First-principles data

Sc2Ti4Cu3 (I4/mmm) was studied in GGA-PBE, where its unit cell volume equals 302.2 Å³ and its number of formula units Z equals 2. NaBaCdSb (F-43m, No. 216) was studied in r²SCAN, where its volume of the unit cell (16 atoms) equals 526.7 Å³. Within r²SCAN, LaMgSi (Pnma, No. 62) is found to have a unit-cell volume (12 atoms) of 293.2 Å³. Within GGA-PBEsol, SnGe9 (Imm2, No. 44) is found to have a unit cell volume of 480.5 Å³ and a number of formula units Z of 2. Within PBE+D3(BJ), B4N3Sb (Pmm2, No. 25) is found to have a unit cell volume (8 atoms) of 107.7 Å³. Within PET-MAD-S 1.6+D3(BJ) (machine-learned potential), GaYP2 (P3m1, No. 156) is found to have a conventional cell volume (4 atoms) of 101.3 Å³. Within HSE, MgAgGaSe3 (Cm) is found to have a volume of the conventional unit cell of 307.6 Å³ and a number of atoms in the cell of 12. Within GGA-PBE, ScMg2 (P-3m1, No. 164) is found to have a unit cell volume of 142.5 Å³ and a number of formula units Z of 2. SrCaIr2Si2 (P4mm, No. 99) was studied in vdW-DF-C09, where its cell volume equals 122.9 Å³ and its number of formula units Z equals 1. Zn2AlP5 (I-4, No. 82) was studied in LAK, where its cell volume V equals 316.5 Å³ and its number of formula units Z equals 2. HgBeTe2 (Cm, No. 8) was studied in r2SCAN+rVV10, where its conventional cell volume (16 atoms) equals 445.6 Å³. CH2ClF (P21, No. 4) was studied in rVV10 (remark: doubtful: two programs disagree under rVV10), where its unit-cell volume equals 128.0 Å³, its number of atoms in the cell equals 10 and its volume per atom equals 12.80 Å³. Na2PtO3 (C2/m, No. 12) was studied in GGA-PBEsol, where its unit-cell volume equals 270.1 Å³, its number of atoms in the cell equals 24 and its volume per atom equals 11.25 Å³. Within r²SCAN, KRbTiBrCl5 (Imm2, No. 44) is found to have a conventional cell volume (Z = 2) of 501.1 Å³. NbW3 (Cmmm, No. 65) was studied in PET-OMat-S (machine-learned potential), where its volume of the unit cell equals 133.0 Å³ and its number of atoms in the cell equals 8. Within TPSS, CsNaPdI2Br4 (I-4m2, No. 119) is found to have a unit cell volume of 637.7 Å³ and a number of formula units Z of 2. Within HSE, MgSc2Ta (Cmmm, No. 65) is found to have a unit cell volume (Z = 2) of 177.1 Å³. InHfSe3 (P-3m1, No. 164) was studied in r2SCAN+rVV10, where its unit cell volume (Z = 2) equals 267.6 Å³. Within PET-OMat-S (machine-learned potential), PdNiGeSi (Pmm2, No. 25) is found to have a unit cell volume (Z = 1) of 55.48 Å³. Within GGA-PBEsol, CdIn2SiO6 (R3, No. 146) is found to have a unit-cell volume (hexagonal axes) of 670.9 Å³ and a number of atoms in the cell of 60. FeNi4 (Immm, No. 71) was studied in r²SCAN, where its cell volume V (10 atoms) equals 107.8 Å³. Within r²SCAN, PdRuMoO6 (P-1, No. 2) is found to have a unit-cell volume (36 atoms) of 403.6 Å³. ordered Ta0.5Nb0.5N (P321, No. 150) was studied in GGA-PBEsol, where its unit cell volume (12 atoms) equals 134.6 Å³ and its volume per atom equals 11.22 Å³. Within PET-OMat-S (machine-learned potential), Ag3Pd3InSb (Imm2, No. 44) is found to have a cell volume V (16 atoms) of 287.8 Å³ and a volume per atom of 17.99 Å³. TiAu3 (P4/mmm, No. 123) was studied in vdW-DF3-opt2, where its cell volume V equals 68.22 Å³ and its number of formula units Z equals 1. LiOsO3 (C2/m) was studied in r²SCAN, where its volume of the unit cell equals 225.4 Å³ and its number of formula units Z equals 4. LaYAgMg (P4mm) was studied in SCAN+rVV10, where its unit cell volume (4 atoms) equals 107.2 Å³. Within GGA-PBE, FePt (R-3m) is found to have a unit cell volume (hexagonal axes) of 84.51 Å³, a number of atoms in the cell of 6 and a volume per atom of 14.08 Å³. Within r²SCAN, CrCo3Ni4 (I4/mmm, No. 139) is found to have a unit cell volume (Z = 2) of 172.8 Å³ and a volume per atom of 10.80 Å³. MgCdSn2P4 (I-4, No. 82) was studied in HSEsol, where its conventional cell volume equals 393.6 Å³ and its number of formula units Z equals 2. YRuP (Pnma) was studied in r²SCAN, where its unit cell volume (12 atoms) equals 204.7 Å³. Ba2SiF8 (C2/m) was studied in r²SCAN, where its cell volume (Z = 2) equals 363.9 Å³.